DFT results

crystal & space group & functional & remark & magnetic moment per formula unit [μB] \\
\hline
Cs3GaF6 & C2/m & DFT (r2SCAN) & - & 0.00 \\
RaMoF6 & R-3m & hybrid DFT (HSE06) & another spin order may be lower & 2.0 \\